Ti3NbAl2C2 in P3m1 was studied in r²SCAN+DMFT at 600 K with a fixed double counting, where its percentage of magnetic-ion-derived states at the poorer edge of the DMFT gap E_g, reported as 0 if E_g is zero or set by a wide band equals 0.00 % and its electronic heat capacity coefficient by DMFT equals 6.08 mJ/(mol K²).
Within DFT (r2SCAN), Sr8NiMn2N8 in C2/m is found to have a formation energy relative to the convex hull of 0.0 meV atom⁻¹, an atomisation energy per atom of 4.20 eV atom⁻¹, a DOS at E_F of 0.24 per eV per atom, a band-structure Sommerfeld coefficient γ_band of 10.8 mJ/(mol K²) and a D_calc of 4.57 g/cc.
Y3Cu2Ga in P4/mmm was studied in DFT (r2SCAN), where its formation energy relative to the convex hull equals 51 meV atom⁻¹, its atomisation energy per atom equals 4.20 eV atom⁻¹, its DOS at E_F equals 0.63 per eV per atom, its band-structure Sommerfeld coefficient γ_band equals 8.94 mJ/(mol K²) and its D_calc equals 5.98 g/cc.
Mo4Au3O12 in Im-3 (-2% biaxial strain in the (001) plane) was studied in PBEsol+DMFT, where its Sommerfeld coefficient equals 18.20 mJ/(mol K²).
Within PBEsol+DMFT, HfCoGa2 in Cmcm (-1% biaxial strain in the (100) plane) is found to have a Sommerfeld coefficient of 4.628 mJ/(mol K²).
WRuB4 in P-6m2 was studied in DFT (r2SCAN), where its formation energy relative to the convex hull equals 44 meV atom⁻¹, its atomisation energy per atom equals 6.82 eV atom⁻¹, its DOS at E_F equals 0.33 per eV per atom, its band-structure Sommerfeld coefficient γ_band equals 4.62 mJ/(mol K²), its D_calc equals 9.89 g/cc and its SOC-corrected formation energy equals -0.306 eV atom⁻¹.
Within DFT (r2SCAN), SrHo2S4 in Pnma is found to have a heat capacity C_v at 50 K of 49.7 J/(mol K), a heat capacity C_v at 100 K of 105.7 J/(mol K), a heat capacity C_v at 200 K of 149.8 J/(mol K), a heat capacity C_v at 298 K of 162.4 J/(mol K), a heat capacity C_v at 600 K of 171.5 J/(mol K) and a heat capacity C_v at 1000 K of 173.6 J/(mol K).
Within PBEsol+DMFT, Ti4AgAl5 in P4/mmm is found to have a Sommerfeld coefficient of 23.61 mJ/(mol K²).
amorphous Si0.61Zr0.21Ge0.18Ox was studied in r²SCAN+rVV10 (remark: a learned potential made the glass), where its phonon entropy S_ph (T = 300 K) equals 1.97 k_B per atom and its zero-point vibrational energy equals 92.2 meV atom⁻¹.
Within PBEsol+DMFT, CoPt in P-3m1 (+0.5% biaxial strain in the (0001) plane) is found to have a Sommerfeld coefficient of 46.38 mJ/(mol K²).
BaAuZn in P-6m2 was studied in DFT (r2SCAN), where its formation energy relative to the convex hull equals 1 meV atom⁻¹, its atomisation energy per atom equals 2.90 eV atom⁻¹, its DOS at E_F equals 0.66 per eV per atom, its band-structure Sommerfeld coefficient γ_band equals 4.68 mJ/(mol K²), its D_calc equals 7.92 g/cc and its SOC-corrected formation energy equals -0.595 eV atom⁻¹.
CaYCo2Si4 in Amm2 was studied in DFT (r2SCAN), where its formation energy relative to the convex hull equals 50 meV atom⁻¹, its atomisation energy per atom equals 4.90 eV atom⁻¹, its DOS at E_F equals 0.51 per eV per atom, its band-structure Sommerfeld coefficient γ_band equals 9.60 mJ/(mol K²) and its D_calc equals 4.56 g/cc.
Within DFT (r2SCAN), Sr5Ca24 in I-43m is found to have a formation energy relative to the convex hull of 37 meV atom⁻¹, an atomisation energy per atom of 2.00 eV atom⁻¹, a DOS at E_F of 1.23 per eV per atom, a band-structure Sommerfeld coefficient γ_band of 84.1 mJ/(mol K²) and a D_calc of 1.75 g/cc.
Within DFT (r2SCAN), pyrochlore Cd2Ta2O7 is found to have a S_vib(50 K) of 33 J/(mol K), a S_vib(100 K) of 91 J/(mol K), a S_vib(200 K) of 194 J/(mol K), a S_vib(298 K) of 274 J/(mol K), a S_vib(600 K) of 442 J/(mol K) and a S_vib(1000 K) of 576 J/(mol K).
In4Bi in P-3m1 was studied in r²SCAN+rVV10, where its formation energy relative to the convex hull equals 66 meV atom⁻¹, its atomisation energy per atom equals 2.58 eV atom⁻¹, its DOS at E_F equals 0.45 per eV per atom, its band-structure Sommerfeld coefficient γ_band equals 5.35 mJ/(mol K²), its D_calc equals 8.16 g/cc and its SOC-corrected formation energy equals 0.051 eV atom⁻¹.
Pd2Au3 in Cmcm was studied in DFT (r2SCAN), where its formation energy relative to the convex hull equals 12 meV atom⁻¹, its atomisation energy per atom equals 3.79 eV atom⁻¹, its DOS at E_F equals 0.28 per eV per atom, its band-structure Sommerfeld coefficient γ_band equals 3.25 mJ/(mol K²), its D_calc equals 16.19 g/cc and its SOC-corrected formation energy equals -0.103 eV atom⁻¹.
Within PBEsol+DMFT, Co3Ir3Al5Ge in Cmm2 is found to have a Sommerfeld coefficient of 24.46 mJ/(mol K²).
RuCo2Cu2Al5 in Amm2 was studied in PBEsol+DMFT, where its Sommerfeld coefficient equals 20.95 mJ/(mol K²).
Within PBEsol+DMFT, Zr2V2CN3 in Pm is found to have a Sommerfeld coefficient of 11.144 mJ/(mol K²).
Within DFT (r2SCAN), Sc2Bi in P4/nmm is found to have a formation energy relative to the convex hull of 0.0 meV atom⁻¹, an atomisation energy per atom of 4.11 eV atom⁻¹, a DOS at E_F of 0.64 per eV per atom, a band-structure Sommerfeld coefficient γ_band of 4.50 mJ/(mol K²), a D_calc of 6.74 g/cc and a SOC-corrected formation energy of -0.628 eV atom⁻¹.
Ba2AgBi in Fm-3m (element: Ag) was studied in r²SCAN+rVV10, harmonic, where its r2SCAN ratio of the top to the bottom of the first phonon gap (1 if gapless) equals 1, its zero-point energy (ZPE) calculated with r2SCAN equals 11.8 meV atom⁻¹, its harmonic vibrational entropy at 298 K from r2SCAN equals 225.2 J/(mol K), its centroid of the Ag-projected phonon DOS calculated with r2SCAN equals 48 cm⁻¹, its mean force constant of Ag (r2SCAN) equals 15 N/m and its r2SCAN rms vibrational amplitude of Ag per Cartesian direction at 0 K equals 0.0586 Å.
NiCu3In2 in P-3m1 was studied in PBEsol+DMFT, where its Sommerfeld coefficient equals 4.956 mJ/(mol K²).
Na3Pu2ZrS6 in C2/m was studied in DFT (r2SCAN), where its formation energy relative to the convex hull equals 13 meV atom⁻¹, its atomisation energy per atom equals 4.62 eV atom⁻¹, its DOS at E_F equals 0.38 per eV per atom, its band-structure Sommerfeld coefficient γ_band equals 10.6 mJ/(mol K²), its D_calc equals 5.15 g/cc and its SOC-corrected formation energy equals -1.847 eV atom⁻¹.
Pd4AgSn in C2/m was studied in PBEsol+DMFT, where its Sommerfeld coefficient equals 4.866 mJ/(mol K²).